r2SCAN + SOC predicts that VRhIrPt (Pmmm) has a local orbital moment on V for spin quantisation along the a axis of 0.007 μB.
r2SCAN + SOC predicts that WFe₄Ru (F4̄3m) has a local orbital moment on W for spin quantisation along the a axis of -0.059 μB, a local orbital moment on Fe for spin quantisation along the a axis of 0.098 μB and a local orbital moment on Ru for spin quantisation along the a axis of 0.079 μB.
r2SCAN + SOC predicts that MnSnTe₄ (P2/m) has a Mn orbital magnetic moment (spin quantization axis along b) of 0.055 μB.
r2SCAN + SOC gives Sr₂CoRhIn₄ (Amm2) a Co orbital magnetic moment (spin quantization axis along b) of 0.098 μB, a Rh orbital magnetic moment (spin quantization axis along b) of 0.004 μB, a local orbital moment on Co for spin quantisation along the a axis of 0.095 μB and a local orbital moment on Rh for spin quantisation along the a axis of 0.003 μB.
r2SCAN + SOC predicts that Nb₂FeIr₅ (Amm2) has a local orbital moment on Fe for spin quantisation along the a axis of 0.074 μB.
r2SCAN + SOC gives Rh2FeGa (Fm-3m) a local orbital moment on Rh for spin quantisation along the a axis of 0.025 μB and a local orbital moment on Fe for spin quantisation along the a axis of 0.051 μB.
r2SCAN + SOC gives Cr₂NiRh₂ (C2/m) a Rh orbital magnetic moment (spin quantization axis along b) of 0.002 μB.
r2SCAN + SOC predicts that Hf₂Fe₃Pt (P6₃/mmc) has an orbital contribution to the Fe magnetic moment with spins oriented along the c axis of 0.052 μB and a local orbital moment on Fe for spin quantisation along the a axis of 0.065 μB.
r2SCAN + SOC predicts that Fe₃Pt (I4/mmm) has an orbital contribution to the Pt magnetic moment with spins oriented along the c axis of 0.091 μB and a local orbital moment on Pt for spin quantisation along the a axis of 0.107 μB.
r2SCAN + SOC gives MnCuAu (I4mm) an orbital contribution to the Cu magnetic moment with spins oriented along the c axis of 0.005 μB, an orbital contribution to the Au magnetic moment with spins oriented along the c axis of 0.021 μB, a local orbital moment on Cu for spin quantisation along the a axis of 0.002 μB and a local orbital moment on Au for spin quantisation along the a axis of 0.035 μB.
r2SCAN + SOC gives YTa2Fe3 (P4/mmm) an orbital contribution to the Ta magnetic moment with spins oriented along the c axis of -0.004 μB and a local orbital moment on Ta for spin quantisation along the a axis of -0.005 μB.
r2SCAN + SOC predicts that TiCoNiIn (F4̄3m) has a local orbital moment on Co for spin quantisation along the a axis of 0.048 μB and a local orbital moment on Ni for spin quantisation along the a axis of 0.026 μB.
r2SCAN + SOC predicts that LiGdRhSb (F4̄3m) has a Rh orbital moment for magnetization along [1 1̄ 1] of 0.008 μB and a Rh orbital moment for magnetization along [110] of 0.003 μB.
r2SCAN + SOC gives HfCrZn₄ (F4̄3m) a local orbital moment on Hf for spin quantisation along the a axis of -0.054 μB and a local orbital moment on Cr for spin quantisation along the a axis of -0.054 μB.
r2SCAN + SOC gives Fe₂TaSn (Fm3̄m) an orbital contribution to the Fe magnetic moment with spins oriented along the c axis of 0.069 μB and a local orbital moment on Fe for spin quantisation along the a axis of 0.063 μB.
r2SCAN + SOC predicts that MgZrCo₂ (P4/mmm) has an orbital contribution to the Co magnetic moment with spins oriented along the c axis of 0.047 μB and a local orbital moment on Co for spin quantisation along the a axis of 0.051 μB.
r2SCAN + SOC predicts that V₄FePt₅ (P4/mmm) has a local orbital moment on Fe for spin quantisation along the a axis of 0.065 μB.
r2SCAN + SOC gives RbCrF₆ (R3̄) an orbital contribution to the Cr magnetic moment with spins oriented along the c axis of -0.005 μB and a local orbital moment on Cr for spin quantisation along the a axis of -0.038 μB.
r2SCAN + SOC predicts that Ti₂FeB₂ (Cmmm) has an orbital contribution to the Ti magnetic moment with spins oriented along the c axis of -0.006 μB and a local orbital moment on Ti for spin quantisation along the a axis of -0.005 μB.
r2SCAN + SOC predicts that Heusler Ni₂MnSb (Fm3̄m) has a local orbital moment on Ni for spin quantisation along the a axis of 0.011 μB and a local orbital moment on Mn for spin quantisation along the a axis of 0.013 μB.
r2SCAN + SOC predicts that CrRh₄CuAl₂ (P4/mmm) has a local orbital moment on Rh for spin quantisation along the a axis of 0.003 μB and an orbital contribution to the Rh magnetic moment with spins oriented along the c axis of 0.002 μB.
r2SCAN + SOC predicts that MgCr₂Te₄ (Fd3̄m) has a local orbital moment on Cr for spin quantisation along the a axis of 0.017 μB and a local orbital moment on Te for spin quantisation along the a axis of 0.008 μB.
r2SCAN + SOC predicts that HfNiPt₆ (P4/mmm) has an orbital contribution to the Ni magnetic moment with spins oriented along the c axis of 0.061 μB and a local orbital moment on Ni for spin quantisation along the a axis of 0.058 μB.
r2SCAN + SOC predicts that CoPd6Cu5 (Immm) has a local orbital moment on Co for spin quantisation along the a axis of 0.059 μB and a Co orbital magnetic moment (spin quantization axis along b) of 0.058 μB.